NaYbP₂S₆ (P-1, triclinic) | optB86b-vdW | spin moment of Yb: 0.52 μB